Simulation summary

Task: estimate the PBEsol result for Sc2PtPd (P4/mmm).
Answer: calculated VBM–CBM gap 0.00 eV